{"formula": "Ba2BiScO6", "sg": "Fm-3m, #225", "xc": "r2SCAN", "position of the strongest infrared absorption band [cm⁻¹]": 231, "IIR of the strongest band [km/mol]": 4892, "sum of IR intensities [km/mol]": 10070, "maximum polar LO phonon wavenumber [cm⁻¹]": 672}
{"formula": "NiHf2S4", "sg": "Cm", "xc": "r2SCAN + spin-orbit coupling", "remark": "The undoped crystal's own electrons and holes change the coefficient by 10 μV/K or more up to 10¹⁸ per cm³ at 300 K, up to 10¹⁹ at 600 K and up to 10²⁰ at 900 K, and the second set's often at heavier doping and lower temperature too. Those values, of which some even have their sign reversed, hang on the gap, and on giving electrons and holes the same relaxation time. r2SCAN usually makes a gap too narrow. HSE06 gives these bands a gap of 0.88 eV", "intrinsic Seebeck coefficient along the direction of highest electrical conductivity at room temperature [μV K⁻¹]": 33, "intrinsic Seebeck coefficient along the direction of highest electrical conductivity at 600 K [μV K⁻¹]": -45, "intrinsic Seebeck coefficient along the direction of highest electrical conductivity at 900 K [μV K⁻¹]": -88, "300 K undoped thermopower along the axis of second-highest σ [μV K⁻¹]": 132, "600 K undoped thermopower along the axis of second-highest σ [μV K⁻¹]": 7, "900 K undoped thermopower along the axis of second-highest σ [μV K⁻¹]": -29}
{"formula": "rhombohedral SbI3", "sg": "R-3", "case": "O on I's site, in equilibrium with the phases into which the crystal would decompose", "xc": "r2SCAN+rVV10 with HSE06 band edges", "remark": "further charges may be stable", "formation energy in the -1 charge state with the Fermi level at the valence band maximum [eV]": 1.95}
{"formula": "Be2Br3I", "sg": "Cm", "xc": "r2SCAN+D3(BJ)", "enthalpy of formation [eV/atom]": -1.2}
{"formula": "K2CoO2", "sg": "P21/c, #14", "xc": "r2SCAN", "Weiss constant θ [K]": -387}
{"formula": "LaRhSb2", "sg": "P4/nmm", "xc": "r2SCAN+D3(BJ)", "density of states N(E) averaged over approximately EF ± 0.2 eV [states/eV per atom]": 0.697}
{"formula": "CoNiIr2", "sg": "C2/m, #12", "xc": "r2SCAN", "Co 3d PDOS at EF (states/eV/Co atom)": 1.13, "Ni 3d PDOS at EF (states/eV/Ni atom)": 0.79, "Ir 5d PDOS at EF (states/eV/Ir atom)": 0.89}
{"formula": "RbAgSnTe3", "sg": "P21/m, #11", "xc": "r2SCAN+rVV10", "density of states at the Fermi level with spin-orbit coupling [per eV per atom]": 0.10}
{"formula": "I41md NbP(001) on F-43m InSb(100)", "xc": "r2SCAN+rVV10 with HSE06 band edges", "remark": "this method failed a lab check: a barrier's change between two metals on one substrate", "Ec − EF at the interface [eV]": -0.25}
{"formula": "MoAlB4", "sg": "P6/mmm", "xc": "HSE12s", "density of states N(E) averaged over approximately EF ± 0.2 eV [states/eV per atom]": 0.275}
{"formula": "YZn3", "sg": "Cmcm, #63", "xc": "r2SCAN", "average Bader charge of Y [e]": 1.62, "average Bader charge of Zn [e]": -0.54}
{"formula": "Mn3FeIr12", "sg": "Im-3m, #229", "xc": "PBEsol", "density of states N(E) averaged over approximately EF ± 0.4 eV [states/eV per atom]": 1.087, "spin polarization near the Fermi level [%]": 12.20, "highest spin magnetic moment among all atomic sites [Bohr magnetons]": 2.165}
{"formula": "Si2N2O (disilicon dinitride oxide)", "sg": "Cmc21, #36", "case": "antisite O on the N sublattice", "xc": "HSE06", "metastable charge-state transition level (+/0) referenced to the VBM [eV]": 4.67, "metastable charge-state transition level (+/0) under the CBM [eV]": 1.94, "metastable charge-state transition level (0/−) referenced to the VBM [eV]": 4.44, "metastable charge-state transition level (0/−) under the CBM [eV]": 2.17, "metastable charge-state transition level (−/2−) referenced to the VBM [eV]": 6.38, "metastable charge-state transition level (−/2−) under the CBM [eV]": 0.22}
{"formula": "NaLiMnCl6", "sg": "P312, #149", "xc": "r2SCAN+U", "local magnetic moment on Mn [Bohr magnetons]": 3.18, "local magnetic moment on Cl [Bohr magnetons]": -0.06}
{"formula": "Rb2TlBiBr6", "sg": "P21/c, #14", "xc": "r2SCAN+rVV10", "Bi 6s-band center vs. VBM (occupied states) [eV]": -10.03, "Bi 6p electron count per atom (filled states)": 2.0, "Br 4p electron count per atom (filled states)": 5.5, "Br 4p-band center vs. VBM (occupied states) [eV]": -2.06}
{"formula": "KPF6", "sg": "R-3", "xc": "r2SCAN", "high-frequency edge of the phonon DOS [cm⁻¹]": 910, "highest zone-center longitudinal optical phonon frequency [cm⁻¹]": 910, "DOS-weighted average phonon frequency ωav [cm⁻¹]": 380, "Debye temperature from the first moment of the phonon density of states [K]": 729, "maximum phonon gap width Δω_max [cm⁻¹]": 151, "zero-point energy correction [meV/atom]": 70.7}
{"formula": "ottemannite tin sesquisulfide", "sg": "Pnma, #62", "case": "S-site O, Wyckoff position 4c at (0.28, 0.25, 0.71), growth conditions giving the defect its lowest formation energy", "xc": "r2SCAN+rVV10 with HSE06 band edges", "formation energy ΔEf with the Fermi level at the center of the bandgap [eV]": 0.63}
{"formula": "Zr2Ni(101) grown on YF3(010)", "xc": "r2SCAN+rVV10", "remark": "this method failed a lab check: work of separation", "work of separation [J m-2]": 0.93}
{"formula": "MgSb2Te4", "sg": "R-3m, #166", "xc": "HSE06 + spin-orbit coupling", "undoped Seebeck coefficient at room temperature in the density-of-states scattering model [μV K⁻¹]": -529, "undoped Seebeck coefficient at 600 K in the density-of-states scattering model [μV K⁻¹]": -263, "undoped Seebeck coefficient at 900 K in the density-of-states scattering model [μV K⁻¹]": -152}
{"formula": "hematophanite-type Pb4Fe3O8Br", "xc": "r2SCAN+U", "minimum iron–oxygen bond distance d_min [Å]": 1.86, "minimum lead–oxygen bond distance d_min [Å]": 2.41, "minimum lead–bromine bond distance d_min [Å]": 3.44}
{"formula": "Ba4OBr6", "sg": "P63mc, #186", "case": "hole transport", "xc": "r2SCAN + spin-orbit coupling", "remark": "The holes are so heavy that they may hop rather than move in bands, which the calculation assumes", "maximum power factor per unit relaxation time (PF/τ) at room temperature [×10¹⁰ W/(m K² s)]": 4.3, "maximum power factor per unit relaxation time (PF/τ) at 600 K [×10¹⁰ W/(m K² s)]": 4.0, "maximum power factor per unit relaxation time (PF/τ) at 900 K [×10¹⁰ W/(m K² s)]": 3.3}
{"formula": "CrFe3As4", "sg": "Pm, #6", "xc": "r2SCAN", "stiffness coefficient c44 [GPa]": 58.5, "stiffness coefficient c55 [GPa]": 92.8, "stiffness coefficient c66 [GPa]": 97.1, "stiffness coefficient c15 [GPa]": -0.6, "stiffness coefficient c25 [GPa]": 4.3, "stiffness coefficient c35 [GPa]": 1.2}
{"formula": "CaYRhAg", "sg": "P4mm, #99", "xc": "r2SCAN", "interband contribution to ε2 at 0.5 eV": 54, "interband contribution to ε2 at 0.75 eV": 32, "interband contribution to ε2 at 1 eV": 25, "interband contribution to ε2 at 1.25 eV": 19, "interband contribution to ε2 at 1.5 eV": 15, "interband contribution to ε2 at 2 eV": 9.7}
{"formula": "CsYZnTe3", "sg": "Cmcm, #63", "xc": "r2SCAN+rVV10", "bulk modulus K [GPa]": 23}
{"formula": "ScTi4N5", "sg": "Immm, #71", "xc": "r2SCAN", "theoretical density [g/cm³]": 5.19, "E_hull (compound itself excluded from the hull) [meV/atom]": 13, "cohesive energy (E_coh) [eV/atom]": 6.65, "Fermi-level density of states [per eV per atom]": 0.37}
{"formula": "Mn2FeGe", "sg": "F-43m, #216", "case": "(111) surface plane", "xc": "r2SCAN", "surface energy γ [J m-2]": 1.7}
{"formula": "ordered HgSn0.5Ge0.5Sb1.5P0.5", "sg": "P1, #1", "xc": "PET-MAD-S 1.6 (machine-learned potential)", "mean atomic volume [Å3/atom]": 31}
{"formula": "CsBaSb", "sg": "P63/mmc", "xc": "r2SCAN+rVV10 shifted to the HSE06 gap", "calculated optical absorption onset relative to Eg [eV]": 0.29, "direct absorption onset at α = 10 μm⁻¹ [eV]": 2.01, "direct absorption coefficient at 589 nm [per μm]": 13, "η_max of an ideal 0.5 μm thick solar cell (direct transitions only) [%]": 23.8}
{"formula": "ordered Hf0.5Zr0.5O2", "sg": "Pc, #7", "case": "Hf-site Mg complexed with Hf-site Ti, alloy with ordered site occupancy", "xc": "HSE06", "remark": "the host may rearrange around Mg_Hf–Ti_Hf(+2); shallow levels aren't counted", "most positive stable charge state [e]": 2}
{"formula": "Tl3PS4 (thallium tetrathiophosphate)", "sg": "Pnma, #62", "xc": "r2SCAN+rVV10", "vibrational free energy at 50 K [meV/atom]": 30, "vibrational free energy at 100 K [meV/atom]": 22, "vibrational free energy at 200 K [meV/atom]": -6, "vibrational free energy at 298 K [meV/atom]": -45, "vibrational free energy at 600 K [meV/atom]": -205, "vibrational free energy at 1000 K [meV/atom]": -476}
{"formula": "Ti2CO", "sg": "R3m", "xc": "PBEsol", "lowest optical phonon frequency at Γ (imaginary shown as negative) [cm⁻¹]": 241.6, "phonon contribution to the basal-plane electrical resistivity at room temperature [uOhm cm]": 24.25, "c-axis ρe-ph at room temperature [uOhm cm]": 58.28, "λep": 0.171, "electron mean free path λ (300 K) [nm]": 11.04}
{"formula": "Sr3PtTe4", "sg": "P21/m, #11", "xc": "r2SCAN", "enthalpy of formation [eV/atom]": -1.5}